r2SCAN meta-GGA predicts that XA-type Fe₂CoSi has a unit-cell volume (Z = 4) of 172.5 Å³.
HSE06 hybrid DFT predicts that Y3NiZn2 (P2/m) has a cell volume V of 129.9 Å³ and a number of formula units Z of 1.
r2SCAN+U gives HgCo₂O₄ (Fd-3m) a unit cell volume (56 atoms) of 597.5 Å³.
PET-OMat-S (machine-learned potential) predicts that AuGeP (R3m) has a conventional cell volume (hexagonal axes, 9 atoms) of 169.9 Å³ and a volume per atom of 18.88 Å³.
DFT (PBEsol) predicts that SbCr₂AlO₆ (R3) has a volume of the conventional unit cell (hexagonal axes) of 312.5 Å³, a number of atoms in the cell of 30 and a volume per atom of 10.42 Å³.
r2SCAN meta-GGA gives LiCaN (Pna2₁) a unit cell volume (Z = 12) of 505.4 Å³ and a volume per atom of 14.04 Å³.
optB88-vdW gives Au₂TiSe₃ (Imm2) a unit cell volume of 299.6 Å³ and a number of atoms in the cell of 12.
r2SCAN meta-GGA gives Sc₇P₃ (P6₃mc) a conventional cell volume (20 atoms) of 395.4 Å³.
Stillinger-Weber (force field) predicts that ZnHgSSe (R3m) has a volume of the unit cell (hexagonal axes, 12 atoms) of 288.1 Å³.
r2SCAN meta-GGA gives Sc2Ru3Al (Cmmm) a unit cell volume of 183.1 Å³ and a number of atoms in the cell of 12.
r2SCAN meta-GGA predicts that EuIr2 (Fd-3m) has a unit cell volume of 442.6 Å³ and a number of atoms in the cell of 24.
SevenNet-0 (machine-learned potential) predicts that cubic rubidium calcium tribromide has a volume of the conventional unit cell of 189.0 Å³ and a number of formula units Z of 1.
r2SCAN meta-GGA gives ZrSi₂CGe₂ (Imm2) a unit-cell volume of 232.0 Å³ and a number of formula units Z of 2.
PBE+D3 gives geikielite (magnesium metatitanate) (R-3) a unit cell volume (hexagonal axes, Z = 6) of 308.1 Å³.
SevenNet-l3i5 (machine-learned potential) gives CaPt₃Si₂ (P6/mmm) a unit cell volume of 103.8 Å³, a number of atoms in the cell of 6 and a volume per atom of 17.30 Å³.
r2SCAN meta-GGA predicts that scandium(III) hydride (ScH₃) (R-3c) has a unit cell volume (hexagonal axes) of 274.3 Å³, a number of formula units Z of 6 and a volume per atom of 11.43 Å³.
r2SCAN meta-GGA predicts that KNaTeBr₄Cl₂ (C2) has a conventional cell volume of 625.8 Å³, a number of atoms in the cell of 18 and a volume per atom of 34.77 Å³.
DFT (PBE) predicts that Ta₂VC₃ (Immm) has a cell volume of 125.6 Å³, a number of atoms in the cell of 12 and a volume per atom of 10.47 Å³.
DFT (PBE) predicts that Mg₃ZnF₈ (C2/m) has a unit-cell volume of 277.8 Å³ and a number of formula units Z of 2.
DFT (PBEsol) gives Li2TiN2 (P-3m1) a unit cell volume (5 atoms) of 43.39 Å³ and a volume per atom of 8.678 Å³.
PET-OMat-S (machine-learned potential) gives BaRhCoSn₂ (P4/nmm) a volume of the unit cell (10 atoms) of 229.8 Å³.
r2SCAN meta-GGA predicts that Gd₃YO₆ (R-3) has a unit cell volume (hexagonal axes, 60 atoms) of 934.8 Å³ and a volume per atom of 15.58 Å³.
r2SCAN meta-GGA gives AgZn₃ (Cmcm) a cell volume of 237.9 Å³ and a number of formula units Z of 4.
r2SCAN meta-GGA predicts that magnesium tetraboride (MgB₄) (Pnma) has a conventional cell volume (Z = 4) of 177.4 Å³.
DFT (PBEsol) predicts that nickel (Ni) (Fm-3m) has a cell volume V (4 atoms) of 41.65 Å³.
MACE-MPA-0 (machine-learned potential) predicts that Gd₃Sc₄InO₁₂ (P3m1) has a conventional cell volume of 253.2 Å³ and a number of atoms in the cell of 20.
rev-vdW-DF2 gives Sc₂GeSb₂Se₇ (P-3m1) a cell volume of 303.6 Å³, a number of formula units Z of 1 and a volume per atom of 25.30 Å³.
PET-OMAD-S (machine-learned potential) gives LaRuIrP₂ (I-4m2) a cell volume V (10 atoms) of 170.6 Å³ and a volume per atom of 17.06 Å³.
MACE-MPA-0 (machine-learned potential) predicts that TiIn₃O₆ (R3) has a conventional cell volume (hexagonal axes) of 379.1 Å³ and a number of formula units Z of 3.
r2SCAN meta-GGA predicts that KNbWO₆ (P2) has a unit cell volume of 609.8 Å³ and a number of atoms in the cell of 45.
r2SCAN+rVV10 predicts that Ca(OH)I·4H₂O (P-1) has a volume of the unit cell (Z = 2) of 327.4 Å³.
HSE06 hybrid DFT predicts that Ca4Ga6O13 (I-43m) has a volume of the conventional unit cell of 729.3 Å³ and a number of formula units Z of 2.